Simulation summary

AgSeO4 (Pnma) by DFT (r2SCAN) -> electron DOS effective mass 5.5 m_e, N_c at 300 K 3.2e+20 per cm³, E(next same-spin CB) − E(lowest CB) 0.00 eV, hole effective mass 1.8 m_e, m_dh* 2.2 m_e, N_V (300 K) 8e+19 per cm³
Li2PtPoO6 (Pnn2) by DFT (r2SCAN) -> electron DOS effective mass 0.69 m_e, N_c at 300 K 1.4e+19 per cm³, energy separation to the next conduction band 0.92 eV, hole effective mass 2.4 m_e, m_dh* 3.8 m_e, N_V (300 K) 1.9e+20 per cm³
actinium oxide iodide (P4/nmm) by r2SCAN+rVV10 -> electron DOS effective mass 0.62 m_e, N_c at 300 K 1.2e+19 per cm³, energy separation to the next conduction band 0.05 eV, hole effective mass 1.5 m_e, m_dh* 2.9 m_e, N_V (300 K) 1.3e+20 per cm³
AgCuPO4 (I-4) by DFT (r2SCAN) -> electron DOS effective mass 3.5 m_e, N_c at 300 K 1.7e+20 per cm³, E(next same-spin CB) − E(lowest CB) 0.14 eV, hole effective mass 5.6 m_e, m_dh* 12 m_e, N_V (300 K) 1.1e+21 per cm³
KGa2PaBr8 (P2/m) by r2SCAN+rVV10 -> electron DOS effective mass 28 m_e, N_c at 300 K 3.7e+21 per cm³, energy separation to the next conduction band 0.20 eV, hole effective mass 2.5 m_e, effective hole mass in the layer plane 2.6 m_e, m_dh* 2.2 m_e